According to GGA-PBEsol, orthorhombic CaFeH4 (space group Cmcm) has a cell volume V (24 atoms) of 193.0 Å³.